Ag5KS3 (space group P-62c); r²SCAN with spin–orbit coupling; magnitude of the valence-band spin splitting: 0.00 meV; spin-splitting energy ΔE (CB): 0.00 meV
zinc-blende GaP (space group F-43m); r²SCAN with spin–orbit coupling; intrinsic thermopower at 900 K: -134 uV/K